We ran r²SCAN on FeOs$_3$ (No. 194) and found that its density is 19.53 g/cm^3, its E$_{coh}$ per atom is 7.13 eV per atom and its density of states at the Fermi level is 0.655 per eV per atom.
We ran r²SCAN on ZrCu2Si2 (I4/mmm) and found that its density is 6.40 g/cm^3, its E$_{coh}$ per atom is 5.06 eV per atom and its density of states at the Fermi level is 0.20 per eV per atom.
We ran GGA-PBE on AgCuF$_8$ (No. 12) and found that its density is 3.44 g/cm^3, its E$_{coh}$ per atom is 2.42 eV per atom and its density of states at the Fermi level is 0.63 per eV per atom.
We ran r²SCAN+U on NiCo$_2$O$_3$ (No. 164) and found that its density is 6.55 g/cm^3 and its energy relative to competing phases is 3 meV per atom.
We ran r²SCAN+rVV10 on chalcopyrite CuBS$_2$ and found that its density is 4.12 g/cm^3 and its E$_{coh}$ per atom is 4.61 eV per atom.
When Cs$_2$LaCl$_6$ (No. 225) is calculated with r²SCAN+U, the density is 3.30 g/cm^3, the energy relative to competing phases is 178 meV per atom and the density of states at the Fermi level is 1.36 per eV per atom.
We ran r²SCAN on Yb$_3$TlC (No. 221) and found that its density is 10.48 g/cm^3, its energy relative to competing phases is 38 meV per atom, its E$_{coh}$ per atom is 3.49 eV per atom and its density of states at the Fermi level is 2.25 per eV per atom.
We ran r²SCAN+rVV10 on cesium platinide (Cs$_2$Pt) (No. 194) and found that its density is 7.08 g/cm^3 and its E$_{coh}$ per atom is 2.65 eV per atom.
When Na$_6$SnAs (No. 150) is calculated with r²SCAN, the density is 2.49 g/cm^3, the energy relative to competing phases is 39 meV per atom, the E$_{coh}$ per atom is 1.92 eV per atom and the density of states at the Fermi level is 0.29 per eV per atom.
We ran r²SCAN on LaBe$_2$N$_2$ (No. 141) and found that its density is 4.65 g/cm^3, its energy relative to competing phases is 330 meV per atom, its E$_{coh}$ per atom is 5.15 eV per atom and its density of states at the Fermi level is 0.38 per eV per atom.
We ran r²SCAN+U on MnVF$_7$ (No. 12) and found that its density is 3.12 g/cm^3 and its energy relative to competing phases is 19 meV per atom.
When RbLi4Br5 (P21) is calculated with r²SCAN+rVV10, the density is 3.06 g/cm^3 and the E$_{coh}$ per atom is 3.22 eV per atom.
When Cs$_3$NaS (No. 221) is calculated with GGA-PBE, the density is 2.32 g/cm^3 and the E$_{coh}$ per atom is 1.82 eV per atom.
When Na$_2$PdP$_2$O$_7$ (No. 2) is calculated with r²SCAN+rVV10, the density is 3.23 g/cm^3, the energy relative to competing phases is 74 meV per atom and the E$_{coh}$ per atom is 4.88 eV per atom.
We ran r²SCAN on Na$_2$CoS$_2$ (No. 72) and found that its density is 2.78 g/cm^3, its energy relative to competing phases is 1 meV per atom and its E$_{coh}$ per atom is 3.54 eV per atom.
We ran r²SCAN+rVV10 on cubic perovskite barium metasilicate and found that its density is 6.56 g/cm^3, its energy relative to competing phases is 456 meV per atom and its E$_{coh}$ per atom is 5.94 eV per atom. Experiment gives BaSiO3 (monoclinic) a density of 4.4 g/cm³.